Simulation summary

1. PtFeSi$_{2}$ (P2$_{1}$, no. 4): PET-OMat-S (machine-learned potential) unit cell volume (Z = 2) 101.2 Å³